Calculated properties

1. MoIrPt2 (Pmm2): r²SCAN states at Fermi level with spin-orbit coupling 0.74 per eV per atom
2. NaAg2PtCl8 (No. 10): r²SCAN+rVV10 states at Fermi level with spin-orbit coupling 0.18 per eV per atom
3. Pt7GaGe2Bi2 (I4/mmm): r²SCAN states at Fermi level with spin-orbit coupling 0.57 per eV per atom
4. Ba2CuPoO6 (No. 225): r²SCAN states at Fermi level with spin-orbit coupling 0.07 per eV per atom
5. La2Pt4CuZn3 (No. 115): r²SCAN states at Fermi level with spin-orbit coupling 0.40 per eV per atom, cohesive energy with spin-orbit coupling 4.46 eV/atom
6. SrHf2F11 (No. 72): r²SCAN states at Fermi level with spin-orbit coupling 0.77 per eV per atom
7. BaHfP2 (No. 166): r²SCAN states at Fermi level with spin-orbit coupling 0.12 per eV per atom
8. ScMgAuSn (Pmmm): r²SCAN states at Fermi level with spin-orbit coupling 0.38 per eV per atom
9. Zr3TaRu4 (No. 166): r²SCAN states at Fermi level with spin-orbit coupling 0.48 per eV per atom, cohesive energy with spin-orbit coupling 6.71 eV/atom